Y2Ir4GaGe3 [P-4m2]; DFT-r2SCAN; unit cell volume: 177.2 Å³; number of formula units Z: 1; volume per atom: 17.72 Å³
Ge3Sb2SeTe5 [R3m]; vdW-DF3-opt1; unit cell volume (hexagonal axes): 933.0 Å³; number of atoms in the cell: 33
Li3MnFe2F12 [I41md]; r²SCAN+U; unit cell volume: 779.0 Å³; number of formula units Z: 4
Li2CuO2 [C2/c]; SevenNet-0 (machine-learned potential); unit cell volume: 214.4 Å³; number of formula units Z: 4
RbScF2Br2 [P4/mmm]; DFT-r2SCAN; unit cell volume: 151.6 Å³; number of formula units Z: 1
ScYSe3 [P21/m]; DFT-r2SCAN; unit cell volume (Z = 2): 269.6 Å³
Ca2ThO4 [Cmcm]; r²SCAN+rVV10; unit cell volume (28 atoms): 406.0 Å³; volume per atom: 14.50 Å³
Au3AgSb [P2/m]; PET-OMat-S (machine-learned potential); unit cell volume: 214.2 Å³; number of atoms in the cell: 10
Y2B3C [Pmm2]; DFT-r2SCAN; unit cell volume: 68.10 Å³; number of formula units Z: 1; volume per atom: 11.35 Å³
EuAl2H8 [I-4]; DFT-r2SCAN; unit cell volume: 278.3 Å³; number of atoms in the cell: 22; volume per atom: 12.65 Å³
Zr2Ni2Si [Immm]; DFT-r2SCAN; unit cell volume: 154.4 Å³; number of formula units Z: 2
SnCd2Zn2Te5 [R3m]; PET-OMat-S (machine-learned potential); unit cell volume (hexagonal axes, Z = 3): 1058 Å³
Co5Ge [Amm2]; MACE-MPA-0 (machine-learned potential); unit cell volume: 134.7 Å³; number of formula units Z: 2
Mg4AsCl5 [Cmmm]; r²SCAN+rVV10; unit cell volume (20 atoms): 424.4 Å³
AlSnO3 [P-31m]; DFT-r2SCAN; unit cell volume: 138.1 Å³; number of formula units Z: 2; volume per atom: 13.81 Å³
Na2Li2ZnTeO6 [C2]; DFT-r2SCAN; unit cell volume: 251.8 Å³; number of formula units Z: 2
PdCuAuZn [Pmmm]; DFT-PBEsol; unit cell volume: 55.92 Å³; number of atoms in the cell: 4; volume per atom: 13.98 Å³
Eu3Po(SO4)4 [Pm]; DFT-r2SCAN; unit cell volume: 352.3 Å³; number of atoms in the cell: 24
ZnSnP2 [P-4m2]; PET-OMat-S (machine-learned potential); unit cell volume: 92.75 Å³; number of formula units Z: 1
Na4NiPtO4 [Pmmm]; DFT-r2SCAN; unit cell volume: 128.4 Å³; number of atoms in the cell: 10
Zn2Pd3Pt3 [Pmmm]; DFT-r2SCAN; unit cell volume: 117.6 Å³; number of atoms in the cell: 8
AuSeF7 [P1]; r²SCAN+D4; unit cell volume (Z = 1): 138.5 Å³; volume per atom: 15.39 Å³
LuAlSi [Cmcm]; DFT-PBEsol; unit cell volume (Z = 4): 216.5 Å³; volume per atom: 18.04 Å³
ZrPt2S2Se4 [Cm]; r²SCAN+D3(BJ); unit cell volume (18 atoms): 393.1 Å³